Compound; Symmetry; Theory; V/N [Å³/atom]
tetragonal AuSb2Y; P4/nmm; DFT (r2SCAN); 24.2
orthorhombic Ba2N2Sn; Cmce; DFT (r2SCAN); 23.9